Simulation summary

Task: estimate the r²SCAN with HSE06 band edges result for Al_{Mg} in lithium magnesium bromide (Li₂MgBr₄) (space group Cmmm, #65) (at the chemical potential limit most favorable to the defect) (remark: further charges may be stable).
Answer: ΔHf (EF = E_VBM + Eg/2) 0.27 eV

Task: estimate the r²SCAN with HSE06 band edges result for V_{F} in silver bismuth fluoride (AgBi₄F₁₃) (space group I4̄, #82) (8g site at (0.07, 0.36, 0.89), under growth conditions most favorable to the defect) (remark: further charges may be stable).
Answer: ΔHf (EF = E_VBM + Eg/2) 1.46 eV